Task: estimate the PBEsol result for tetragonal Ti₃Co₅Al₂ (P4/mmm, No. 123).
Answer: unit-cell volume 121.9 Å³ and number of formula units Z 1

Task: estimate the SevenNet-0 (machine-learned potential) result for orthorhombic GeSn₂SiO₈ (Pmmm, No. 47).
Answer: volume of the unit cell 128.3 Å³, number of formula units Z 1 and volume per atom 10.69 Å³

Q: What does r2SCAN+rVV10 give for rhombohedral Bi₈Se₉ (R3̄m, No. 166)?
A: The cell volume (hexagonal axes, Z = 3) is 1518 Å³ and the volume per atom is 29.76 Å³.

Task: estimate the PET-MAD-S 1.6 (machine-learned potential) result for cubic RhCu₇ (Fm3̄m, No. 225).
Answer: cell volume V 379.8 Å³ and number of formula units Z 4